Calculated properties

According to HSEsol, Mo2Co3Cu (space group R-3m, no. 166) (remark: doubtful: the cells may be in different spin or electronic states, so their differences needn't come from the stated change) has a unit cell volume (hexagonal axes, 18 atoms) of 221.9 Å³.